Simulation summary

Formula & Symmetry & Method & Remark & Result \\
\hline
Al4 Mg1 Pd5 & P4/mmm, #123 & r2SCAN+D3(BJ) & - & unit-cell volume (Z = 1) 142.7 Å³ \\
Ag1 F4 Sb1 & P4/mmm, #123 & PET-MAD-S 1.6 (machine-learned potential) & - & unit-cell volume (Z = 1) 87.55 Å³ \\
Ni5 Zr1 & Cmmm, #65 & OFR2 & - & unit-cell volume 143.2 Å³; number of atoms in the cell 12; volume per atom 11.93 Å³ \\
Nb7Co6 & R-3m & r2SCAN+rVV10 & - & unit-cell volume (hexagonal axes) 545.6 Å³; number of formula units Z 3 \\
GaAl2PSb2 & Imm2 & r2SCAN+D3(BJ)-ATM+SOC & - & unit-cell volume 308.8 Å³; number of atoms in the cell 12 \\
As1 In4 P3 & Amm2, #38 & GFN1-xTB (tight binding) & - & unit-cell volume (16 atoms) 430.6 Å³ \\
K2 Np1 O6 Sb1 & Fm-3m, #225 & r2SCAN & - & unit-cell volume 563.2 Å³; number of atoms in the cell 40 \\
Ba2SrMn3O7 & Pmmm & PBE+U & - & unit-cell volume 194.2 Å³; number of atoms in the cell 13 \\
Fe1 Ge1 Zr2 & P2_1/m, #11 & HSE06 & doubtful: it relaxed to a cell whose proportions differ from the given one's by over 8% & unit-cell volume 141.0 Å³; number of formula units Z 2 \\
FeGaTeO6 & P-31c & HSE06 & - & unit-cell volume (18 atoms) 189.4 Å³; volume per atom 10.52 Å³ \\
Rn & P63/mmc & r2SCAN+rVV10 & - & unit-cell volume (2 atoms) 125.1 Å³ \\
Ca1 Cr4 O12 Zn3 & Im-3, #204 & PBE+U & - & unit-cell volume 406.8 Å³; number of formula units Z 2 \\